AlGaP2 (#10) by r²SCAN => lowest optical phonon at the zone centre (negative if imaginary) 80.52 cm⁻¹, mean linear thermal expansion coefficient at 300 K 4.934 10⁻⁶/K, mean Grüneisen parameter at 300 K 0.703, heat capacity at constant pressure at 300 K 84.96 J/(mol K), entropy at 298.15 K 92.56 J/(mol K)
chromium gallium carbide (11-20) (Cr2GaC) (#166), 4.3 Å thick by PBEsol+DMFT => electronic heat capacity coefficient γ 33.508 mJ/(mol K²)
Cu3PtBa2Sb4 (#115) by r²SCAN => energy above hull 63 meV/atom, cohesive energy 3.76 eV/atom, states at Fermi level 0.40 per eV per atom, unenhanced Sommerfeld coefficient 9.4 mJ/(mol K²), density 7.99 g/cm³, formation energy with spin-orbit coupling -0.593 eV/atom
IrNiCaGe2 (#119) by r²SCAN => energy above hull 28 meV/atom, cohesive energy 4.94 eV/atom, states at Fermi level 0.41 per eV per atom, unenhanced Sommerfeld coefficient 4.90 mJ/(mol K²), density 8.42 g/cm³, formation energy with spin-orbit coupling -0.613 eV/atom
InY3N2 (#194), element: In, at: M by r2SCAN, harmonic => ratio of the lowest phonon gap's upper edge to its lower (1 if there is no gap) by r2SCAN 1.28, zero-point energy by r2SCAN 43.3 meV per atom, vibrational entropy at 298 K by r2SCAN 169.2 J/(mol K), lowest phonon at M (negative if imaginary) by r2SCAN 56 cm⁻¹, mean frequency of In's vibrations by r2SCAN 83 cm⁻¹, mean force constant of In by r2SCAN 55 N/m
CuGaO2 (#12) by r²SCAN => mean linear thermal expansion coefficient at 300 K 6.234 10⁻⁶/K, mean Grüneisen parameter at 300 K 1.072, heat capacity at constant pressure at 300 K 77.08 J/(mol K), entropy at 298.15 K 81.00 J/(mol K); vs measured: CuGaO2 (R-3m): standard entropy = 83.3 J/(mol K) (298 K)
pyrite-type SnN2 by PET-OMAD-S (machine-learned potential) => lowest optical phonon at the zone centre (negative if imaginary) 147.5 cm⁻¹, mean linear thermal expansion coefficient at 300 K 5.781 10⁻⁶/K, mean Grüneisen parameter at 300 K 1.305, heat capacity at constant pressure at 300 K 51.15 J/(mol K), entropy at 298.15 K 44.85 J/(mol K)
Pd6In2P (P-62m) by r²SCAN => energy above hull 47 meV/atom, cohesive energy 4.19 eV/atom, states at Fermi level 0.33 per eV per atom, unenhanced Sommerfeld coefficient 6.93 mJ/(mol K²), density 10.37 g/cm³
Al2CrTa3C2 (#156) by PBEsol+DMFT => electronic heat capacity coefficient γ 9.072 mJ/(mol K²)
Ag6MgCa12 (#204) by r²SCAN => energy above hull 47 meV/atom, cohesive energy 2.49 eV/atom, states at Fermi level 0.87 per eV per atom, unenhanced Sommerfeld coefficient 38.9 mJ/(mol K²), density 3.17 g/cm³
Pb4Ti6Zr (#166) by r²SCAN => energy above hull 0.0 meV/atom, cohesive energy 4.30 eV/atom, states at Fermi level 0.56 per eV per atom, unenhanced Sommerfeld coefficient 14.6 mJ/(mol K²), density 8.96 g/cm³, formation energy with spin-orbit coupling -0.217 eV/atom
CaLa4Y15 (P4/mmm) by r²SCAN => energy above hull 56 meV/atom, cohesive energy 3.92 eV/atom, states at Fermi level 0.92 per eV per atom, unenhanced Sommerfeld coefficient 43.6 mJ/(mol K²), density 4.58 g/cm³
VNiSb (P4/nmm) by r²SCAN => energy above hull 6 meV/atom, cohesive energy 4.21 eV/atom, states at Fermi level 0.52 per eV per atom, unenhanced Sommerfeld coefficient 3.66 mJ/(mol K²), density 8.23 g/cm³, formation energy with spin-orbit coupling -0.251 eV/atom
RbZnSO4Cl (#14) by r²SCAN => isochoric heat capacity (50 K) 56.8 J/(mol K), isochoric heat capacity (100 K) 91.2 J/(mol K), isochoric heat capacity (200 K) 125.6 J/(mol K), isochoric heat capacity (298 K) 146.4 J/(mol K), isochoric heat capacity (600 K) 178.4 J/(mol K), isochoric heat capacity (1000 K) 190.4 J/(mol K)
BiGa5Zn (#123) by r²SCAN => energy above hull 164 meV/atom, cohesive energy 2.41 eV/atom, states at Fermi level 0.37 per eV per atom, unenhanced Sommerfeld coefficient 6.16 mJ/(mol K²), density 7.27 g/cm³, formation energy with spin-orbit coupling 0.163 eV/atom
CuZr2Hf (#123) by r²SCAN => energy above hull 32 meV/atom, cohesive energy 5.49 eV/atom, states at Fermi level 0.62 per eV per atom, unenhanced Sommerfeld coefficient 5.84 mJ/(mol K²), density 8.82 g/cm³, formation energy with spin-orbit coupling -0.083 eV/atom
SnAuTb (#186) by r²SCAN (remark: 4f levels left out) => energy above hull 52 meV/atom, states at Fermi level 0.12 per eV per atom, unenhanced Sommerfeld coefficient 0.84 mJ/(mol K²), density 11.15 g/cm³, formation energy with spin-orbit coupling -0.928 eV/atom
LiRbSe (#129) by PET-OMAD-S (machine-learned potential) => lowest optical phonon at the zone centre (negative if imaginary) 68.35 cm⁻¹, mean linear thermal expansion coefficient at 300 K 28.52 10⁻⁶/K, thermal expansion coefficient across the c axis at 300 K 35.05 10⁻⁶/K, thermal expansion coefficient along the c axis at 300 K 15.46 10⁻⁶/K, mean Grüneisen parameter at 300 K 1.287, heat capacity at constant pressure at 300 K 72.48 J/(mol K)
HfPd12Sn3 (P4/mmm) by r²SCAN => energy above hull 0.0 meV/atom, cohesive energy 4.69 eV/atom, states at Fermi level 0.20 per eV per atom, unenhanced Sommerfeld coefficient 7.5 mJ/(mol K²), density 11.78 g/cm³, formation energy with spin-orbit coupling -0.598 eV/atom
In3Ga (Imm2) by r²SCAN => cohesive energy 2.44 eV/atom, states at Fermi level 0.44 per eV per atom, unenhanced Sommerfeld coefficient 4.12 mJ/(mol K²), density 6.97 g/cm³
Ir2Fe (#63) by r²SCAN => vibrational entropy (50 K) 8.7 J/(mol K), vibrational entropy (100 K) 33.3 J/(mol K), vibrational entropy (200 K) 74.7 J/(mol K), vibrational entropy (298 K) 102.3 J/(mol K), vibrational entropy (600 K) 153.3 J/(mol K), vibrational entropy (1000 K) 191.1 J/(mol K)
AlNb2C MAX phase (#194) by r2SCAN, harmonic => vibrational entropy at 298 K by r2SCAN 83.6 J/(mol K), highest phonon at Γ without the LO shift by r2SCAN 634 cm⁻¹, most imaginary phonon (negative, or 0 if there is none) by r2SCAN 0 cm⁻¹, lowest optical phonon at Γ (negative if imaginary) by r2SCAN 85 cm⁻¹, mean phonon frequency by r2SCAN 318 cm⁻¹, zero-point energy by r2SCAN 59.1 meV per atom
Ga2Mn2Sc2C (#12) by r²SCAN => energy above hull 0.0 meV/atom, cohesive energy 4.50 eV/atom, states at Fermi level 0.24 per eV per atom, unenhanced Sommerfeld coefficient 3.92 mJ/(mol K²), density 5.35 g/cm³
Pd3Fe (#139) by r²SCAN => energy above hull 6 meV/atom, cohesive energy 4.39 eV/atom, states at Fermi level 0.46 per eV per atom, unenhanced Sommerfeld coefficient 4.36 mJ/(mol K²), density 10.83 g/cm³; vs measured: Pd3Fe (Pm-3m): Sommerfeld coefficient = 32.68 mJ/(mol K²) (atomically ordered alloy)
Ga2NiZr (#107) by r²SCAN => energy above hull 13 meV/atom, cohesive energy 4.63 eV/atom, states at Fermi level 0.37 per eV per atom, unenhanced Sommerfeld coefficient 3.48 mJ/(mol K²), density 7.87 g/cm³
VRh (Pmma) by PBEsol+DMFT => electronic heat capacity coefficient γ 9.010 mJ/(mol K²)
Hf2SrO5 (#1) by PET-MAD, harmonic, at constant volume, on a structure that the potential relaxed and DFT didn't => harmonic heat capacity at 298 K by a learned potential 160.0 J/(mol K)
Ir3RhSi4 (#6) by r²SCAN => energy above hull 0.0 meV/atom, cohesive energy 6.45 eV/atom, states at Fermi level 0.18 per eV per atom, unenhanced Sommerfeld coefficient 3.36 mJ/(mol K²), density 11.77 g/cm³, formation energy with spin-orbit coupling -0.748 eV/atom
H-phase AlTi2C by r²SCAN => isochoric heat capacity (50 K) 5.6 J/(mol K), isochoric heat capacity (100 K) 28.8 J/(mol K), isochoric heat capacity (200 K) 61.6 J/(mol K), isochoric heat capacity (298 K) 77.6 J/(mol K), isochoric heat capacity (600 K) 92.8 J/(mol K), isochoric heat capacity (1000 K) 97.2 J/(mol K); vs measured: heat capacity = 78 J/(mol K) (ceramic, 298 K)
rock salt nickel hydride (NiH), element: H by r2SCAN, harmonic, at constant volume => harmonic heat capacity at 298 K by r2SCAN 34.0 J/(mol K)
LaCo4Si (Cmmm) by PBEsol+DMFT => electronic heat capacity coefficient γ 62.76 mJ/(mol K²)
Mn2TeS6 (C2/m) by r2SCAN+rVV10 => vibrational entropy (50 K) 20.7 J/(mol K), vibrational entropy (100 K) 68.4 J/(mol K), vibrational entropy (200 K) 170.1 J/(mol K), vibrational entropy (298 K) 246.6 J/(mol K), vibrational entropy (600 K) 395.1 J/(mol K), vibrational entropy (1000 K) 508.5 J/(mol K)